DFT results

an Au3AsS3(0001) slab (space group R3c) was studied in r²SCAN+rVV10, where its surface energy γ equals 0.53 J m-2.
The (001) surface of ZrNb3Fe8 (space group I-42d) was studied in DFT-r2SCAN, where its surface energy γ equals 2.70 J m-2.
Within r²SCAN+rVV10, the (2-1-15) surface of InGeS3 (space group P-31m) (ending in 0.5 S (out of InGeS3) over Ge0.5S1.5 (out of InGeS3), InGe0.5S1.5 (out of InGeS3), InGeS2.5 (out of InGeS3) and InGeS3) is found to have a surface energy γ of 0.42 J m-2.
Within DFT-r2SCAN, a La4Cu3O4S4(114) slab (space group I-42m) is found to have a surface energy γ of 0.67 J m-2.
Within DFT-r2SCAN, a P2Te3O11(010) slab (space group P21/c) is found to have a surface energy γ of 0.59 J m-2.
Within r²SCAN+rVV10, a Sr3Ge2P2(001) slab (space group P21/m) is found to have a surface energy γ of 0.67 J m-2.
Within DFT-r2SCAN, a PbLa8Ta3O21(111) slab (space group C2/m) (remark: perhaps lowered by a distortion) is found to have a surface energy γ of 0.96 J m-2.
Within DFT-r2SCAN, a Ba6Hf5TiO18(011) slab (space group Amm2) is found to have a surface energy γ of 1.23 J m-2.
Within DFT-r2SCAN, a tetragonal tungsten bronze Ba3Nb5O15(110) slab is found to have a surface energy γ of 1.02 J m-2.
Within DFT-r2SCAN, a NbRh(001) slab (space group Pmma) (top layer Nb, then 2 Rh) is found to have a surface energy γ of 2.40 J m-2.
Within DFT-r2SCAN, a CoPd2Pt2(001) slab (space group P2/m) is found to have a surface energy γ of 1.41 J m-2.
The (0001) surface of Mn3Ga4 (space group R-3m) (6.5 Å film) was studied in DFT-HSE06 (remark: doubtful: it includes the strain energy of another functional's geometry), where its surface energy γ equals 0.84 J m-2.
a MgAl2GeN4(111) slab (space group I-42m) was studied in DFT-r2SCAN (remark: may be polar), where its surface energy γ equals 2.65 J m-2.
a Cs2CaI4(100) slab (space group I4/mmm) (slab thickness = 12.1 Å) was studied in DFT-r2SCAN, where its surface energy γ equals 0.12 J m-2.
Within DFT-r2SCAN, a GdV2O4(211) slab (space group I41/amd) is found to have a surface energy γ of 1.43 J m-2.
a Ba3Ta2O8(0001) slab (space group R-3m) (top layer Ba, then 3 O) was studied in DFT-r2SCAN, where its surface energy γ equals 0.71 J m-2.